Simulation summary

We ran r2SCAN+U on Rb2Mn(SO4)2·6H2O in P2_1/c and found that its max. phonon frequency is 3520 1/cm, its highest zone-centre LO frequency is 3520 1/cm, its first moment of the normalized phonon density of states is 913 1/cm, its Debye temp. (from avg. phonon frequency) is 1751 K, its largest gap in the vibrational density of states (VDOS) is 1619 1/cm and its zero-point energy is 169.7 meV/atom. We ran DFT (r2SCAN) on Fe6GeSi in P4/mmm and found that its max. phonon frequency is 351 1/cm, its first moment of the normalized phonon density of states is 214 1/cm, its Debye temp. (from avg. phonon frequency) is 410 K, its largest gap in the vibrational density of states (VDOS) is 0 1/cm, its zero-point energy is 39.8 meV/atom and its heat capacity per unit mass at constant volume and 298 K is 0.415 J g⁻¹ K⁻¹. When HfH2Te in R3m is calculated with DFT (r2SCAN), the max. phonon frequency is 1321 1/cm, the highest zone-centre LO frequency is 1274 1/cm, the first moment of the normalized phonon density of states is 540 1/cm, the Debye temp. (from avg. phonon frequency) is 1036 K, the largest gap in the vibrational density of states (VDOS) is 279 1/cm and the zero-point energy is 100.4 meV/atom. We ran DFT (r2SCAN) on CuMg2AlSe4 in I-42m and found that its max. phonon frequency is 379 1/cm, its highest zone-centre LO frequency is 379 1/cm, its first moment of the normalized phonon density of states is 188 1/cm, its Debye temp. (from avg. phonon frequency) is 361 K, its largest gap in the vibrational density of states (VDOS) is 76 1/cm and its zero-point energy is 35.0 meV/atom. When La2MnO2Se2 in Cmc21 is calculated with DFT (r2SCAN), the max. phonon frequency is 547 1/cm, the highest zone-centre LO frequency is 545 1/cm, the first moment of the normalized phonon density of states is 201 1/cm, the Debye temp. (from avg. phonon frequency) is 386 K, the largest gap in the vibrational density of states (VDOS) is 38 1/cm and the zero-point energy is 37.4 meV/atom. When scandium(III) selenide in P2_1/m is calculated with r2SCAN+rVV10, the max. phonon frequency is 319 1/cm, the highest zone-centre LO frequency is 318 1/cm, the first moment of the normalized phonon density of states is 168 1/cm, the Debye temp. (from avg. phonon frequency) is 322 K, the largest gap in the vibrational density of states (VDOS) is 0 1/cm and the zero-point energy is 31.2 meV/atom. We ran r2SCAN+U on CoMnCrO4 in P4_122 and found that its max. phonon frequency is 682 1/cm, its first moment of the normalized phonon density of states is 404 1/cm, its Debye temp. (from avg. phonon frequency) is 775 K, its largest gap in the vibrational density of states (VDOS) is 0 1/cm, its zero-point energy is 75.2 meV/atom and its heat capacity per unit mass at constant volume and 298 K is 0.548 J g⁻¹ K⁻¹. When RbSr(CO3)F in P-6m2 is calculated with DFT (r2SCAN), the max. phonon frequency is 1522 1/cm, the highest zone-centre LO frequency is 1522 1/cm, the first moment of the normalized phonon density of states is 406 1/cm, the Debye temp. (from avg. phonon frequency) is 778 K, the largest gap in the vibrational density of states (VDOS) is 363 1/cm and the zero-point energy is 75.5 meV/atom. We ran DFT (r2SCAN) on Nb2Co2InSb in I-42d and found that its max. phonon frequency is 313 1/cm, its highest zone-centre LO frequency is 313 1/cm, its first moment of the normalized phonon density of states is 193 1/cm, its Debye temp. (from avg. phonon frequency) is 371 K, its largest gap in the vibrational density of states (VDOS) is 9 1/cm and its zero-point energy is 36.0 meV/atom. We ran DFT (r2SCAN) on Ba4CaCu3O9 in Pm-3n (remark: may be too low, without LO-TO splitting) and found that its max. phonon frequency is 767 1/cm. When CrB-type nickel monoboride is calculated with DFT (r2SCAN), the max. phonon frequency is 801 1/cm, the first moment of the normalized phonon density of states is 386 1/cm, the Debye temp. (from avg. phonon frequency) is 740 K, the largest gap in the vibrational density of states (VDOS) is 104 1/cm, the zero-point energy is 71.8 meV/atom and the heat capacity per unit mass at constant volume and 298 K is 0.530 J g⁻¹ K⁻¹. We ran DFT (r2SCAN) on Ag6RuF12 in R-3 (remark: may be too low, without LO-TO splitting) and found that its max. phonon frequency is 581 1/cm. We ran r2SCAN+U on Gd5V2O12 in C2 and found that its max. phonon frequency is 782 1/cm, its highest zone-centre LO frequency is 762 1/cm, its first moment of the normalized phonon density of states is 334 1/cm, its Debye temp. (from avg. phonon frequency) is 641 K, its largest gap in the vibrational density of states (VDOS) is 0 1/cm and its zero-point energy is 62.2 meV/atom. We ran r2SCAN+U on Na2Fe(SO4)F3 in P2_1/m and found that its max. phonon frequency is 1271 1/cm, its highest zone-centre LO frequency is 1264 1/cm, its first moment of the normalized phonon density of states is 378 1/cm, its Debye temp. (from avg. phonon frequency) is 725 K, its largest gap in the vibrational density of states (VDOS) is 309 1/cm and its zero-point energy is 70.3 meV/atom. When C12H8FeMoN2O4 in P2_1/m is calculated with r2SCAN+rVV10, the max. phonon frequency is 3188 1/cm, the first moment of the normalized phonon density of states is 975 1/cm, the Debye temp. (from avg. phonon frequency) is 1870 K, the largest gap in the vibrational density of states (VDOS) is 1507 1/cm, the zero-point energy is 181.3 meV/atom and the heat capacity per unit mass at constant volume and 298 K is 0.753 J g⁻¹ K⁻¹. When yttrium indium oxide in P6_3cm is calculated with DFT (r2SCAN), the max. phonon frequency is 650 1/cm, the highest zone-centre LO frequency is 650 1/cm, the first moment of the normalized phonon density of states is 322 1/cm, the Debye temp. (from avg. phonon frequency) is 617 K, the largest gap in the vibrational density of states (VDOS) is 23 1/cm and the zero-point energy is 59.8 meV/atom.